{"compound": "ErNiIn", "space_group": "P-62m", "method": "PBEsol", "unit cell volume [Å³]": 170.5, "number of atoms in the cell": 9}
{"compound": "barium strontium tantalum oxide Ba3SrTa2O9", "space_group": "P-3m1", "method": "PET-MAD-S 1.6 (machine-learned potential)", "volume of the conventional unit cell [Å³]": 232.6, "number of formula units Z": 1}